Calculated properties

Compound & Space group & System & Theory & Result \\
\hline
La$_2$O$_6$ScY & P2$_1$/c, No. 14 & - & DFT (r2SCAN) & ΔE$_f$ -3.78 eV atom⁻¹ \\
FeSi-type ruthenium monosilicide & - & (110) slab, top layer Si, then RuSi & DFT (r2SCAN) & isotropic part of the surface stress tensor (positive for tension) 3.2 N/m \\
B2 PdCu & Pm-3m & - & DFT (r2SCAN) & ħω_max 29 meV \\
Pd$_9$YZn$_2$ & P4/mmm, No. 123 & - & DFT (r2SCAN) & ΔE$_f$ -0.49 eV atom⁻¹ \\